First-principles data

Q: What does r²SCAN give for MnKF$_4$ (No. 15) (remark: the magnetic order is undecided)?
A: The magnetic moment is 4.00 μB per formula unit.

Task: estimate the r2SCAN+U result for NpK$_5$F$_9$ (No. 36).
Answer: magnetic moment 3.0 μB per formula unit

Task: estimate the r²SCAN result for CdMg$_4$S$_5$ (No. 166).
Answer: magnetic moment 0.00 μB per formula unit

Q: What does r²SCAN give for ZrCu4Si2 (P42/mnm)?
A: The magnetic moment is 0.00 μB per formula unit.